Computed values

## lithium nickel dioxide (space group No. 12)
DFT-r2SCAN results
remark: the magnetic order is undecided
total moment μ$_{tot}$: 1.0 μB per formula unit

## perovskite-type LaRh$_3$B
DFT-PBEsol results
total moment μ$_{tot}$: 0.00 μB per formula unit

## LaOs2 (space group P63/mmc)
DFT-r2SCAN results
total moment μ$_{tot}$: 0.00 μB per formula unit

## CoCu$_4$ (space group No. 12)
DFT-PBEsol results
remark: another spin order may be lower
total moment μ$_{tot}$: 1.39 μB per formula unit

## AgBiSBr$_2$ (space group No. 63)
r2SCAN+D4 results
total moment μ$_{tot}$: 0.00 μB per formula unit

## TaAgAl (space group Cmme)
DFT-r2SCAN results
total moment μ$_{tot}$: 0.00 μB per formula unit

## Bi$_3$TaO$_7$ (space group No. 20)
r2SCAN+rVV10 results
total moment μ$_{tot}$: 0.00 μB per formula unit

## In3GaSb4 (space group I-42m)
r2SCAN+rVV10 results
total moment μ$_{tot}$: 0.00 μB per formula unit